compound & space group & system & method & remark & result \\
\hline
trigonal O$_{6}$RuSrTe & P312 & - & r2SCAN and HSE06 & signs depend on the cell's orientation & piezoelectric coefficient d$_{14}$ -1.3 pC/N; piezoelectric coefficient d$_{22}$ -1.3 pC/N \\
orthorhombic Br$_{4}$Na$_{2}$Pb & Cmmm & - & WC & - & hole effective mass (harmonic mean over directions) 1.328 m_e \\
tetragonal GaO$_{4}$Zn$_{3}$ & I$\bar{4}$2m & - & r2SCAN meta-GGA & - & ρ 5.62 g/cm^3; signed distance to the hull of all other phases (positive above) 131 meV per atom; energy of cohesion 3.86 eV/atom; total DOS at the Fermi energy 0.10 per eV per atom \\
triclinic N$_{2}$OTi$_{2}$ & P1 & - & r2SCAN meta-GGA & - & elastic stiffness C11 383 GPa; elastic stiffness C12 150 GPa; elastic stiffness C13 151 GPa; elastic stiffness C22 383 GPa; elastic stiffness C23 151 GPa; elastic stiffness C33 380 GPa \\
trigonal In$_{3}$N$_{2}$Y$_{9}$(10$\bar{1}$0) surface & P$\bar{3}$m1 & terminated by 2 Y over YInN, 2 Y and YInN & r2SCAN meta-GGA & - & WF 3.18 eV \\
La6Ni6P17 & I-43m & - & r2SCAN meta-GGA & - & vibrational contribution to the free energy at 50 K 44 meV per atom; vibrational contribution to the free energy at 100 K 42 meV per atom; vibrational contribution to the free energy at 200 K 28 meV per atom; vibrational contribution to the free energy at 298 K 5 meV per atom; vibrational contribution to the free energy at 600 K -106 meV per atom; vibrational contribution to the free energy at 1000 K -312 meV per atom \\
monoclinic ordered Au$_{2}$Zn$_{0.5}$Cd$_{0.5}$SiSe$_{4}$ & Pm & - & GGA-PBEsol & doubtful & CBM effective mass 0.24 m_e \\
monoclinic AgCd$_{2}$O$_{6}$Pa & C2/m & - & r2SCAN meta-GGA & - & electron mass parallel to the c-axis 1.9 m_e; m$_{e}$* along b 15 m_e; m$_{e}$* (⊥ bc) 27 m_e \\